Simulation summary

1. Li2PbThCl8 (P-1): r²SCAN+rVV10 shifted to the HSE06 gap index of refraction at 589 nm along a principal axis tilted 32° from b 1.78, real part of the refractive index at 589 nm with the electric field 43° off the a axis 1.86, n(589 nm) at 24° from c 1.87
2. CaNi2F6 (P-31m, trigonal): r²SCAN+U averaged Ca self-IFC 140 N/m, averaged Ni self-IFC 248 N/m, averaged F self-IFC 115 N/m
3. Cr2PaNpO8 (C2): r²SCAN+U absolute value of the spin moment μ_S at the Cr site (SOC included) 2.38 μB, absolute value of the spin moment μ_S at the Np site (SOC included) 1.67 μB, total spin moment M_spin with spin–orbit coupling (SOC) 1.88 μB per formula unit
4. BeAs2 (I4122, tetragonal): strained cells' stresses (r²SCAN) longitudinal elastic stiffness given to AMSET 122 GPa
5. Zr3CrMn8 (P1, triclinic): r2SCAN average Zr Bader charge 1.20 e, average Cr Bader charge 0.25 e, average Mn Bader charge -0.48 e
6. strontium metaniobate (P-31m, trigonal), Sr 3d5/2 level: HSE06 E_B measured from E_VBM 129.06 eV
7. Ba3CrS5 (P63/mcm, hexagonal): r²SCAN+rVV10 (remark: has imaginary modes; without LO-TO splitting) ω_max(Γ) 306 cm⁻¹
8. Zr4ZnC2Bi (P-6m2, hexagonal): MACE-MPA-0 (machine-learned potential) bulk modulus B 108 GPa
9. t-lanthanum orthovanadate, +1% uniaxial strain along [100]: r2SCAN m_e* 1.24 m₀
10. MgRh2Sn (Fm-3m): r2SCAN ΔE for loss of Mg(s) 1.55 eV per Mg atom, mass fraction released as Mg in the first step 7.0 %
11. Ca2CrRuO6 (C2/m): r²SCAN+U nearest-neighbour bond length d(Ru–O) 1.94 Å, nearest-neighbour bond length d(Cr–O) 1.95 Å, nearest-neighbour bond length d(Ca–O) 2.31 Å
12. CdCl2-type NiCl2 (R-3m): r²SCANh (remark: in its own antiferromagnetic order) net magnetic moment μ 0.0 μ_B/atom